compound, symmetry, case, theory, remark, result, experiment
LaYCo2C2, P-4m2, "double counting: fixed, bands: r2scan, kelvin: 600", "r²SCAN+DMFT at 600 K with a fixed double counting, paramagnetic", -, paramagnetic DMFT band gap 0.0 eV, -
Cr2AlSi3, P4mm, -, DFT-r2SCAN, -, volume 12.1 Å3/atom, -
BaCe2AgS5, I4/mcm, -, DFT-r2SCAN, -, magnetisation μ_0M 0.054 T, -
Ca₄Au₅Sn₃, Cm, 119Sn nuclear gamma resonance (NGR) spectrum, DFT-r2SCAN, -, average Mössbauer isomer shift (IS) referenced to CaSnO₃ or SnO₂ 1.84 mm/s, -
Al₂CO, I-42d, T = 300 K, DFT-r2SCAN, -, lattice component of thermal conductivity (κ_l) 41 W/m-K; phonon thermal conductivity of the isotopically pure crystal 41 W/m-K; κ_ph with boundary scattering for 100 nm grains 26 W/m-K; phononic thermal diffusivity 17 mm²/s; constant-volume heat capacity 2.45 MJ/(m³ K); heat-capacity-weighted relative anharmonic linewidth (% of phonon frequency) 0.63, -
(001)-oriented ScFe₄P₂ surface, P4₂/mnm, d_slab = 8.8 Å, HISS, -, total magnetic moment per atom 1.55 μB/atom, -
CaAl₂Si₂O₇(OH)₂·H₂O, Cmcm, -, DFT-r2SCAN, -, E_f -2.56 eV atom⁻¹, "formation enthalpy -4846.4 kJ/mol for CaAl2Si2O7(OH)2(H2O) (lawsonite, 298.15 K)"
Mn3PtO8, R-3m, at 600 K, r²SCAN+U+rVV10, -, median mean free path (MFP) of heat-conducting phonons 57 nm; median group speed of heat-conducting phonon modes 4.1 km s⁻¹; median relaxation time τ of the heat carriers 12 ps, -
Cs2NiSe16, P42/nbc, -, r²SCAN+rVV10, -, B_0 21 GPa, -
wolframite-type ScNbO4, P2/c, "O vacancy, site 4g at 0.28 0.39 0.06", DFT-HSE06, further charges may be stable, free-to-bound emission linewidth at room temperature (hole capture in charge state +1) 0.69 eV, -
MgCd3Se4, P-43m, electrons, r²SCAN+SOC, -, highest power factor normalised by the relaxation time at room temperature 1.5 ×10¹⁰ W/(m K² s); highest power factor normalised by the relaxation time at 600 K 4.1 ×10¹⁰ W/(m K² s); highest power factor normalised by the relaxation time at 900 K 7.3 ×10¹⁰ W/(m K² s), -
Ba2GaSbO6, Fm-3m, -, TPSS, -, volume 13.2 Å3/atom, -
Ga₂Al₂GeO₈, C2/m, -, DFT-r2SCAN, -, minimum gallium–oxygen bond distance d_min 1.81 angstrom; minimum germanium–oxygen bond distance d_min 1.84 angstrom; minimum aluminum–oxygen bond distance d_min 1.86 angstrom, -
CaAu₄Zn₂Al, R-3m, -, DFT-r2SCAN, -, width of the energy range where the principal components of Re ε differ in sign 0.00 eV; average interband contribution to Im(ε) in the 800–2500 nm range 41, -
CrFeCo2, I-4m2, "(100) surface, 6.9 Å film", DFT-r2SCAN, doubtful, DOS within ~0.2 eV of E_F 0.917 states/eV per atom; spin polarization near E_F -36.88 %; largest local spin magnetic moment μ_spin 3.102 μ_B, -
Y₂Ir₅AlB₂, P4/mbm, -, DFT-r2SCAN, -, E_f -0.88 eV atom⁻¹, -
Gd₂GeI₂, P-3m1, -, r²SCAN+rVV10, -, m_e* 0.41 m0, -
Be2AlF7, P312, -, DD-RSH-CAM, -, theoretical energy by which the lowest direct gap exceeds the band gap with the DD-RSH-CAM functional 0.02 eV, -
perovskite CaZrS₃, Pnma, "Ca(Zr), at the defect's most favorable μ limit", r²SCAN with HSE06 band edges, further charges may be stable, ΔE_f(q = 0) with the Fermi energy at the VBM 3.02 eV; ΔE_f(q = -1) with the Fermi energy at the VBM 3.25 eV; ΔE_f(q = -2) with the Fermi energy at the VBM 3.55 eV, -
Y2AgF7, R-3m, -, DFT-r2SCAN, -, Ag RMS displacement per axis at 298 K 0.124 angstrom; Y RMS displacement per axis at 298 K 0.081 angstrom; F RMS displacement per axis at 298 K 0.126 angstrom, -
MgMn2Se3, Immm, "(103) surface, ending in MgMn2Se3 over MgMn2Se3, from the bulk band edges", DFT-HSE06, -, surface ionization potential 5.17 eV, -
ZrNbGe2Sb2, P4mm, -, MS-PBEl, -, DOS within ~0.2 eV of E_F 0.288 states/eV per atom, -
"AlSb₀.₆₈₇₅As₀.₃₁₂₅/Ga₀.₈₇₅In₀.₁₂₅Sb interface, (001) orientation, at the in-plane lattice constant of GaSb", -, -, HSE06+SOC, -, E_c(Ga0.875In0.125Sb) - E_c(AlSb0.6875As0.3125) -0.335 eV; E_v(AlSb0.6875As0.3125) - E_v(Ga0.875In0.125Sb) -0.580 eV; theoretical band gap of AlSb0.6875As0.3125 1.368 eV; theoretical band gap of Ga0.875In0.125Sb 0.453 eV, -
(001)-oriented Mn₂RuSn surface, I-4m2, terminated by MnSn over MnRu, DFT-r2SCAN, -, work function φ 4.40 eV, -
CrTiNbO₆, P312, -, DFT-r2SCAN, -, volume 10.4 Å3/atom, -
Ca5MgZn2, I4/mcm, "(110) surface, ending in half a plane of Ca2Mg2 over 2 Ca", DFT-r2SCAN, -, surface energy 0.72 J/m^2, -
FrK₅I₆, C2/m, -, DFT-HSE06, -, theoretical band-gap energy 4.84 eV, -
RbGeCl₃, P2₁/m, CB electrons, r²SCAN+SOC, -, thermopower at 900 K for a doping level of 1e+18 cm⁻³ -805 μV K⁻¹; thermopower at 900 K for a doping level of 1e+19 cm⁻³ -607 μV K⁻¹; thermopower at 900 K for a doping level of 1e+20 cm⁻³ -410 μV K⁻¹; thermopower at 900 K for a doping level of 1e+21 cm⁻³ -222 μV K⁻¹, -
Ba₂Pt₆BP, R-3m, -, DFT-r2SCAN, -, V_zz at the Ba nucleus -6.73 ×10²¹ V/m²; η of the EFG at Ba 0.00; magnitude of e²qQ/h at the Ba site 38.4 MHz; highest pure quadrupole resonance frequency of barium 19.2 MHz; V_zz at the B nucleus 0.71 ×10²¹ V/m²; η of the EFG at B 0.00, -
MgAs₂, I4₁22, -, DFT-r2SCAN, -, per-atom electron population of the occupied As(4s) states 1.7; normalized first moment of the occupied As 4s projected density of states about the VBM -10.28 eV; per-atom electron population of the occupied As(4p) states 3.8; normalized first moment of the occupied As 4p projected density of states about the VBM -2.44 eV, -
Sc₈InAl₂, Immm, -, DFT-r2SCAN, -, density 3.51 g/cm^3, -
Y₂Rh₅ZnGe₂, P4/mbm, -, DFT-r2SCAN, -, L* value 80; CIE 1976 a* coordinate -1; color parameter b* 12; C* 12, -